[r²SCAN] cubic Cu3PO4 in P-43m, No. 215: energy above the ground-state hull = 172 meV per atom, cohesive energy (E_coh) = 4.49 eV/atom, density of states at the Fermi energy = 0.11 per eV per atom, bare electronic specific heat coefficient γ = 2.00 mJ/(mol K²), theoretical density = 5.31 g/cm³
[r²SCAN] monoclinic Sr8NiMn2N8 in C2/m, No. 12: energy above the ground-state hull = 0.0 meV per atom, cohesive energy (E_coh) = 4.20 eV/atom, density of states at the Fermi energy = 0.24 per eV per atom, bare electronic specific heat coefficient γ = 10.8 mJ/(mol K²), theoretical density = 4.57 g/cm³
[r²SCAN] orthorhombic Mg11Au4In9 in Cmmm, No. 65: energy above the ground-state hull = 8 meV per atom, cohesive energy (E_coh) = 2.55 eV/atom, density of states at the Fermi energy = 0.35 per eV per atom, bare electronic specific heat coefficient γ = 19.7 mJ/(mol K²), theoretical density = 6.80 g/cm³, formation energy with SOC = -0.306 eV/atom
[r²SCAN] MgMn3Pt12 in P4/mmm: energy above the ground-state hull = 0.0 meV per atom, cohesive energy (E_coh) = 5.52 eV/atom, density of states at the Fermi energy = 0.75 per eV per atom, bare electronic specific heat coefficient γ = 28.3 mJ/(mol K²), theoretical density = 17.52 g/cm³, formation energy with SOC = -0.519 eV/atom
[r²SCAN] orthorhombic LaHfCo6B4 in Pmmm, No. 47: energy above the ground-state hull = 85 meV per atom, cohesive energy (E_coh) = 5.65 eV/atom, density of states at the Fermi energy = 0.21 per eV per atom, bare electronic specific heat coefficient γ = 6.0 mJ/(mol K²), theoretical density = 9.18 g/cm³, formation energy with SOC = -0.365 eV/atom
[r²SCAN] MoRu6Ga5 in Immm: energy above the ground-state hull = 0.0 meV per atom, cohesive energy (E_coh) = 5.15 eV/atom, density of states at the Fermi energy = 0.30 per eV per atom, bare electronic specific heat coefficient γ = 8.5 mJ/(mol K²), theoretical density = 10.63 g/cm³
[r²SCAN] tetragonal YRuIn5 in P4/mmm, No. 123: energy above the ground-state hull = 1 meV per atom, cohesive energy (E_coh) = 3.60 eV/atom, density of states at the Fermi energy = 0.38 per eV per atom, bare electronic specific heat coefficient γ = 6.30 mJ/(mol K²), theoretical density = 7.92 g/cm³
[r²SCAN+rVV10] SrSnTe3 in Pnma: energy above the ground-state hull = 38 meV per atom, cohesive energy (E_coh) = 3.48 eV/atom, density of states at the Fermi energy = 0.28 per eV per atom, bare electronic specific heat coefficient γ = 3.30 mJ/(mol K²), theoretical density = 6.06 g/cm³, formation energy with SOC = -0.893 eV/atom
[r²SCAN+rVV10] monoclinic ordered Y3AsTe0.5Se1.5 in C2/m, No. 12: energy above the ground-state hull = 26 meV per atom, cohesive energy (E_coh) = 5.49 eV/atom, density of states at the Fermi energy = 0.32 per eV per atom, bare electronic specific heat coefficient γ = 4.56 mJ/(mol K²), theoretical density = 5.84 g/cm³, formation energy with SOC = -1.926 eV/atom
[r²SCAN+U] cubic Sr2NiTaO6 in Fm-3m, No. 225: energy above the ground-state hull = 32 meV per atom, density of states at the Fermi energy = 0.12 per eV per atom, bare electronic specific heat coefficient γ = 2.9 mJ/(mol K²), theoretical density = 7.00 g/cm³, formation energy with SOC = -2.790 eV/atom
[r²SCAN] Ti3NiPt2GaAl2 in Amm2: energy above the ground-state hull = 13 meV per atom, cohesive energy (E_coh) = 5.30 eV/atom, density of states at the Fermi energy = 0.25 per eV per atom, bare electronic specific heat coefficient γ = 5.31 mJ/(mol K²), theoretical density = 8.83 g/cm³, formation energy with SOC = -0.840 eV/atom
[r²SCAN] orthorhombic Mg3Ir2Cu in Cmmm, No. 65: energy above the ground-state hull = 39 meV per atom, cohesive energy (E_coh) = 4.17 eV/atom, density of states at the Fermi energy = 0.22 per eV per atom, bare electronic specific heat coefficient γ = 3.12 mJ/(mol K²), theoretical density = 9.76 g/cm³, formation energy with SOC = -0.269 eV/atom
[r²SCAN] MnTi4N5 in I4/m: energy above the ground-state hull = 21 meV per atom, cohesive energy (E_coh) = 6.25 eV/atom, density of states at the Fermi energy = 0.37 per eV per atom, bare electronic specific heat coefficient γ = 8.8 mJ/(mol K²), theoretical density = 5.51 g/cm³
[r²SCAN] tetragonal Ca2Ni4Ge3Sb in P-4m2, No. 115: energy above the ground-state hull = 82 meV per atom, cohesive energy (E_coh) = 4.20 eV/atom, density of states at the Fermi energy = 0.50 per eV per atom, bare electronic specific heat coefficient γ = 11.7 mJ/(mol K²), theoretical density = 6.39 g/cm³, formation energy with SOC = -0.502 eV/atom
[r²SCAN] monoclinic HfRhPt4 in C2/m, No. 12: energy above the ground-state hull = 80 meV per atom, cohesive energy (E_coh) = 6.46 eV/atom, density of states at the Fermi energy = 0.73 per eV per atom, bare electronic specific heat coefficient γ = 10.32 mJ/(mol K²), theoretical density = 18.78 g/cm³, formation energy with SOC = -0.683 eV/atom
[r²SCAN] hexagonal La10Ge3Sb3 in P-62m, No. 189: energy above the ground-state hull = 56 meV per atom, cohesive energy (E_coh) = 4.65 eV/atom, density of states at the Fermi energy = 0.71 per eV per atom, bare electronic specific heat coefficient γ = 26.7 mJ/(mol K²), theoretical density = 6.39 g/cm³, formation energy with SOC = -0.986 eV/atom
[r²SCAN] tetragonal Ti5RhPt2 in P-4m2, No. 115: energy above the ground-state hull = 0.0 meV per atom, cohesive energy (E_coh) = 5.85 eV/atom, density of states at the Fermi energy = 0.67 per eV per atom, bare electronic specific heat coefficient γ = 12.56 mJ/(mol K²), theoretical density = 9.88 g/cm³, formation energy with SOC = -0.827 eV/atom
[r²SCAN] tetragonal CoRh6Ir in P4/mmm, No. 123: energy above the ground-state hull = 21 meV per atom, cohesive energy (E_coh) = 5.56 eV/atom, density of states at the Fermi energy = 0.98 per eV per atom, bare electronic specific heat coefficient γ = 18.48 mJ/(mol K²), theoretical density = 13.33 g/cm³, formation energy with SOC = -0.002 eV/atom
[r²SCAN] Sr2Pd3As5 in Ibam: energy above the ground-state hull = 81 meV per atom, cohesive energy (E_coh) = 3.74 eV/atom, density of states at the Fermi energy = 0.43 per eV per atom, bare electronic specific heat coefficient γ = 10.2 mJ/(mol K²), theoretical density = 7.00 g/cm³
[r²SCAN] NbRh5Ga4 in P4/mmm: energy above the ground-state hull = 9 meV per atom, cohesive energy (E_coh) = 5.20 eV/atom, density of states at the Fermi energy = 0.31 per eV per atom, bare electronic specific heat coefficient γ = 7.4 mJ/(mol K²), theoretical density = 10.56 g/cm³
[r²SCAN] hexagonal LaNi4Al6 in P-6m2, No. 187: energy above the ground-state hull = 65 meV per atom, cohesive energy (E_coh) = 4.60 eV/atom, density of states at the Fermi energy = 0.49 per eV per atom, bare electronic specific heat coefficient γ = 12.8 mJ/(mol K²), theoretical density = 5.39 g/cm³
[r²SCAN] trigonal LaAu2ZnGa2 in P-3m1, No. 164: energy above the ground-state hull = 92 meV per atom, cohesive energy (E_coh) = 3.56 eV/atom, density of states at the Fermi energy = 0.45 per eV per atom, bare electronic specific heat coefficient γ = 6.30 mJ/(mol K²), theoretical density = 10.19 g/cm³, formation energy with SOC = -0.586 eV/atom
[r²SCAN] tetragonal BaLaGa in P4/nmm, No. 129: energy above the ground-state hull = 32 meV per atom, cohesive energy (E_coh) = 3.36 eV/atom, density of states at the Fermi energy = 0.35 per eV per atom, bare electronic specific heat coefficient γ = 2.49 mJ/(mol K²), theoretical density = 5.21 g/cm³
[r²SCAN] hexagonal SrAgP in P-6m2, No. 187: energy above the ground-state hull = 45 meV per atom, cohesive energy (E_coh) = 3.53 eV/atom, density of states at the Fermi energy = 0.10 per eV per atom, bare electronic specific heat coefficient γ = 0.69 mJ/(mol K²), theoretical density = 5.31 g/cm³